First-principles data

Within DFT (r2SCAN), LiLaTi2O6 [P4/mmm] is found to have a cell volume (10 atoms) of 116.2 Å³.
Within DFT (PBEsol), BaSrZr2O6 [Fm-3m, cubic] is found to have a cell volume (40 atoms) of 574.4 Å³.